First-principles data

Pd₂LaGe₂ [I4/mmm, No. 139]
functional: r2SCAN
conventional cell volume: 194.7 Å³
number of atoms in the cell: 10

PdPtSe2 [R3m]
functional: rev-vdW-DF2
unit-cell volume (hexagonal axes, Z = 3): 236.2 Å³